Simulation summary

CrTiSbO6 (P-421m) by r2SCAN+U, with HSE06's ε∞ => highest vibration at Γ, with the longitudinal shift 823 cm⁻¹, static birefringence 1.88
CsAuSiP2 (Cmme, orthorhombic), temperature: 300 by r²SCAN => lattice thermal conductivity in its best direction at 300 K by the Boltzmann equation in r2SCAN 4.96 W/(m K), mean lattice thermal conductivity with one isotope of each element at 300 K by the Boltzmann equation in r2SCAN 2.52 W/(m K), share of the heat-carrying phonons' scattering that is by four-phonon collisions at 300 K by the Boltzmann equation in r2SCAN 18.0 %, free path beyond which half of the heat is carried at 300 K by the Boltzmann equation in r2SCAN 11.4 nm, lattice thermal conductivity along a at 300 K by the Boltzmann equation in r2SCAN 4.96 W/(m K), lattice thermal conductivity along b at 300 K by the Boltzmann equation in r2SCAN 0.56 W/(m K)
Sr3Ge2O7 (I4/mmm, tetragonal), 300 K by r²SCAN => lattice thermal conductivity within one 100 nm grain (a) 6.5 W/(m K), lattice thermal conductivity within one 100 nm grain (b) 6.5 W/(m K), lattice thermal conductivity within one 100 nm grain (c) 2.9 W/(m K)
Ca3ZnAl3 (C2/m, monoclinic) by r²SCAN => field gradient Vzz (Zn) 3.79 ×10²¹ V/m², field gradient's asymmetry (Zn) 0.18, quadrupole coupling size (Zn) 11.2 MHz, highest NQR line (Zn) 3.33 MHz
CoAgCu3 (R3m, rhombohedral) by EAM (force field) => elastic constant C44 25.53 GPa, Poisson's ratio (Hill average) 0.384, longitudinal speed of sound in a polycrystal 4.230 km/s, transverse speed of sound in a polycrystal 1.837 km/s, elastic Debye temperature 262.1 K
Mg2MnI3Br3 (P1, triclinic) by PBEsol+DMFT => largest lasting moment of a d shell in the paramagnet 4.870 μB, largest instantaneous moment of a d shell 4.882 μB
monoclinic HfO2 (P2_1/c, monoclinic), Ba–H complex (Ba_Hf–H_i) by HSE06 (remark: the host may rearrange around Ba_Hf–H_i(+1); the host may rearrange around Ba_Hf(+1); a lower state of Ba_Hf(+1) may be missing) => binding energy (positive if they attract) (Fermi level at the host's own trapped hole's level) -0.15 eV
stannite Cu2HgGeS4 (I-42m, tetragonal), Ge vacancy, under the most favorable growth conditions for the defect by r2SCAN with HSE06 band edges (remark: further charges may be stable) => formation energy with Fermi level in mid gap 3.00 eV
Zr4IrAu (F-43m) by r²SCAN => net magnetic moment 0.09 μB/atom
Nb12PdIn3 (Pmmm) by r²SCAN => absorption of a small sphere in water (400 to 700 nm) 12 μm²/μm³, absorption of a small sphere in water (700 to 1350 nm) 3.7 μm²/μm³
Na3NpV2S6 (C2/m, monoclinic) by r²SCAN => electrons per atom (filled shells, Np 6d) 2.4, electrons per atom (filled shells, Np 5f) 4.0, band centre from the valence band top (filled shells, Np 5f) -0.97 eV, electrons per atom (filled shells, V 3d) 3.6, band centre from the valence band top (filled shells, V 3d) -1.57 eV, electrons per atom (filled shells, S 3p) 4.8
RhZn3 (Pm-3m, cubic) by r²SCAN => states at the Fermi level per eV per atom of its element (Rh 4d) 0.72, states at the Fermi level per eV per atom of its element (Zn 3d) 0.016
C3H10CdCl2O2S (Pna21) by r2SCAN+rVV10 => mean Bader basin volume (Cd) 15.3 Å³, mean Bader basin volume (H) 6.0 Å³, mean Bader basin volume (C) 10.4 Å³, mean Bader basin volume (O) 15.4 Å³, mean Bader basin volume (S) 17.1 Å³, mean Bader basin volume (Cl) 30.6 Å³
Pb3CdSn2Te6 (Amm2) by r²SCAN => lowest optical phonon at the zone centre (negative if imaginary) -47.53 cm⁻¹
C4H6Cl10Ge4 (P-1) by DD-RSH-CAM => theoretical band gap 7.34 eV
MgLi2SnTe4 (I-4, tetragonal), 2 GPa by PET-OMAD-S (machine-learned potential) => lowest optical phonon at the zone centre (negative if imaginary) 26.69 cm⁻¹